First-principles data

With r²SCAN+rVV10, we obtain for ordered TlI₀.₅Cl₀.₅ (space group R3̄m, no. 166) a cell volume V (hexagonal axes, 12 atoms) of 438.1 Å³.